compound  space group  functional  theoretical energy gap [eV]
Pb3SI3Br  P21/m  HSE  2.59